hybrid DFT (HSE06) run on RbMg4Sb3 (space group P4/mmm) finished: theoretical Eg = 1.3 eV
DFT (r2SCAN) run on K₃La₂NdO₆ (space group No. 12) (remark: 4f levels left out) finished: theoretical Eg = 4.2 eV
MS-B86bl run on Y₃PtZn₂ (space group No. 164) finished: theoretical Eg = 0.0 eV
r2SCAN+U run on CoFeSi₂O₆ (space group No. 14) finished: theoretical Eg = 3.0 eV
hybrid DFT (HSE06) run on Zn₇CoTe₈ (space group No. 216) finished: theoretical Eg = 2.1 eV
DFT (r2SCAN) run on ordered Ba₀.₅Sr₀.₅Pt₂Sn (space group No. 187) finished: theoretical Eg = 0.0 eV
GLLB-SC run on NaAgI₆ (space group No. 2), biaxial ε∥ = +1.5%, (001) plane finished: theoretical Eg = 0.8 eV
r2SCAN+rVV10 run on CdNpI₆ (space group No. 162) finished: theoretical Eg = 1.2 eV